Simulation summary

Formula & Symmetry & Case & Theory & Result \\
\hline
CdAlSiN$_3$ & P2$_1$ & biaxially strained by +1.5% in the (100) plane & HSE06 hybrid DFT & calculated lowest direct bandgap 3.999 eV; elastic strain energy 6.126 meV/atom; mean biaxial stress (tension positive) 5.749 GPa \\
PdV$_2$Te$_6$ & C2/m & - & r2SCAN+rVV10 & number of 5p electrons per tellurium atom in filled states 4.2; tellurium 5p band centre (filled states only, Fermi level at zero) -3.16 eV \\
BaCaMgAl & F-43m & - & r2SCAN meta-GGA & imaginary dielectric function ε$_2$ (interband only) at 3 eV 5.4; imaginary dielectric function ε$_2$ (interband only) at 5 eV 2.9 \\
Fm-3m LaH$_2$ (111) on top of Fm-3m SrF$_2$ (111) & - & - & r2SCAN+rVV10 & closest atomic contact across the interface 2.52 Å; potential step due to the interface dipole 0.742 eV \\
VWB$_2$ & Amm2 & - & r2SCAN meta-GGA & B$_0$ 327 GPa \\
Ni8SiSe15 & Cm & - & r2SCAN meta-GGA & atomic volume 18 A^3/atom \\
Sc$_4$InSbO & Cmcm & - & r2SCAN meta-GGA & net spin moment 0.2 μ_B/atom \\
YZnGe & P-6m2 & - & r2SCAN meta-GGA & germanium electric field gradient (V$_{zz}$) -1.57 ×10²¹ V/m²; Ge-site field-gradient asymmetry parameter 0.00; modulus of the germanium nuclear quadrupole coupling e²Qq/h 7.45 MHz; highest zero-field quadrupole resonance frequency of the Ge nuclei 1.24 MHz \\